HSE06 run on ScNbO4 in C2/m finished: cell volume V (24 atoms) = 326.5 Å³
r²SCAN+D3(BJ) run on C10H4N2S2 in P-1 finished: cell volume V = 221.7 Å³, number of atoms in the cell = 18